Q: What does r2SCAN+U give for ZnFe7O12 (P-1)?
A: The conventional cell volume (Z = 2) is 405.2 Å³.

Task: estimate the WC result for Ba2TiPbO6 (Fm-3m).
Answer: conventional cell volume 566.0 Å³, number of atoms in the cell 40 and volume per atom 14.15 Å³